[r2SCAN] Ba8Bi16O47S in Cm: net magnetic moment = 0.00 μB/formula unit
[r2SCAN] Zr4SiCN4 in P3m1: total magnetic moment = 0.00 μB per formula unit
[r2SCAN] Pt3Ni3Mg2 in Pmmm (remark: another spin order may be lower): total magnetic moment = 2.57 μB per formula unit
[PBE] YMn4Fe4Ga4 in I4/mmm: net magnetic moment = 0.00 μB/formula unit
[B3LYP] BeCd7Si8As12P4 in P1: magnetic moment per formula unit = 0.00 μB
[r2SCAN] SrTcRhSi2 in P4/nmm (remark: the magnetic order is undecided): total magnetic moment = 0.96 μB per formula unit
[r2SCAN] Ag2CdGeO4 in I-4: M_tot per f.u. = 0.00 Bohr magnetons
[r2SCAN] PtGaAlO5 in P2/c: magnetic moment per formula unit = 0.00 μB